DFT results

compound & symmetry & functional & result \\
\hline
monoclinic PtCu$_{2}$Al$_{2}$ & #8 & r2SCAN & volume of the conventional unit cell (10 atoms) 133.0 Å³; volume per atom 13.30 Å³ \\
B27 TiSi & - & PET-OMat-S (machine-learned potential) & volume of the conventional unit cell 119.6 Å³; number of formula units Z 4 \\
orthorhombic Pd$_{2}$PtGa & #69 & r2SCAN & volume of the conventional unit cell (Z = 8) 475.2 Å³ \\
Zr3In3Al2 & P-62m & HSE06 & volume of the conventional unit cell (8 atoms) 167.0 Å³ \\
zinc blende CdS & #216 & r2SCAN & volume of the conventional unit cell (8 atoms) 203.1 Å³ \\
tetragonal SnCdO$_{2}$ & #99 & vdW-DF & volume of the conventional unit cell (4 atoms) 78.47 Å³; volume per atom 19.62 Å³ \\
monoclinic NaLaTaVO$_{6}$ & #7 & r²SCAN+U & volume of the conventional unit cell 240.8 Å³; number of atoms in the cell 20 \\
rock salt ScBi & #225 & BLYP & volume of the conventional unit cell 232.1 Å³; number of atoms in the cell 8 \\
hexagonal KNbS$_{2}$ & #194 & PBEsol & volume of the conventional unit cell 156.1 Å³; number of atoms in the cell 8; volume per atom 19.52 Å³ \\
trigonal BaSrGa$_{4}$O$_{8}$ & #162 & r2SCAN & volume of the conventional unit cell 203.8 Å³; number of atoms in the cell 14 \\
orthorhombic CeRhGe & #62 & r2SCAN & volume of the conventional unit cell 237.1 Å³; number of atoms in the cell 12 \\
Na2HfF6 & P-3m1 & r²SCAN0 & volume of the conventional unit cell 128.8 Å³; number of atoms in the cell 9 \\